| Formula | Space group | Case | Method | Remark | Result |
|---|---|---|---|---|---|
| ScAlTe3 | Cmc21 | - | HSE06 | - | computed band-gap energy 1.33 eV |
| Al4BiAsSb2 | R3m | - | r2SCAN | - | calculated density 4.643 g/cm³; mean distance to the closest neighbouring atom 2.606 Å; a-axis lattice constant 4.313 Å; lattice parameter c 42.32 Å; mean distance d_avg of the 4 nearest atoms from the Bi site 2.701 Å |
| BaN | C2/m | - | r2SCAN | - | relative spread of the superconducting gap over the Fermi surface (r2SCAN, with any SOC correction) 78 %; clean-limit λL (r2SCAN, SOC-corrected where applicable) 84 nm; r2SCAN superconducting coherence length in the clean limit, including any spin-orbit correction 372 nm; λ⟨ω²⟩ (r2SCAN, with any SOC correction) 479 meV²; logarithmic average phonon frequency ω_log in r2SCAN, including any spin-orbit correction 12.8 meV |
| In₂Ti₂N(112̄0) slab | R3̄m | film 9.4 angstroms in thickness | HSE06 | - | vacuum work function 3.62 eV |
| Hf₃Te₂ | I4/mmm | dilute Mn impurity | r2SCAN+rVV10 | it replaces Hf; with a chemical potential of -0.29 eV for the replaced atom | heat of solution with respect to the pure elemental solute 0.79 eV |
| YbPd2As2 | I4/mmm | - | r2SCAN | - | lightness in the CIE L*a*b* color space 75; CIELAB a* (+ red, − green) 1; b* 5; chroma C* 5 |
| Eu3Rh8B6 | Fmmm | - | r2SCAN | - | B 2p electron count per atom (filled states) 2.3; centroid of the occupied B 2p PDOS (EF = 0) -4.12 eV |
| AmB₂H₈ | Fdd2 | - | r2SCAN | - | nearest-neighbour B–H distance 1.22 Å; nearest-neighbour Am–H distance 2.43 Å |
| MoW₂ | Fmmm | - | r2SCAN | - | elastic tensor component C11 537 GPa; elastic tensor component C12 191 GPa; elastic tensor component C13 187 GPa; elastic tensor component C22 499 GPa; elastic tensor component C23 225 GPa; elastic tensor component C33 499 GPa |
| Sr₄Ba₃O₇ | Immm | electron transport | r2SCAN + spin-orbit coupling | - | (S²σ/τ)_max at T = 600 K subject to abs(S) ≥ 100 μV/K 23 ×10¹⁰ W/(m K² s) |
| UHSBr | R3m | - | r2SCAN+rVV10 shifted to the HSE06 gap | - | n∞ 2.72; electronic contribution to the dielectric constant 7.39; refractive index at 589 nm 3.21; long-wavelength birefringence 0.793; Δn at 589 nm 1.348; direct absorption edge (α = 1 μm⁻¹) 2.70 eV |
| NaSnP | R3m | - | MACE-MPA-0 (machine-learned potential) | - | lowest zone-center optical phonon frequency (negative if imaginary) 101.5 1/cm |
| NbLa₂RbO₆ | C2/m | at T = 300 K | r2SCAN | - | third- to second-order force ratio F3/F2 in percent at classical thermal displacements 15; Γ_4ph as a percentage of Γ_total for heat-carrying phonons 4; Wigner coherence term as a percentage of total κL 11 |
| Ca₂P₂S₆(100) slab | P2₁/c | terminated by S over S and Ca | r2SCAN | - | isotropic part of the surface stress tensor (positive for tension) 0.0 N/m |
| hexagonal delafossite CuYO₂ | - | +1.6% strain along the [0001] axis, no transverse cell relaxation | PBEsol | - | static dielectric constant κ 11.4 |
| Hf₂LiNa₃O₆ | C2/m | - | r2SCAN | - | effective mass of electrons 1.20 mₑ |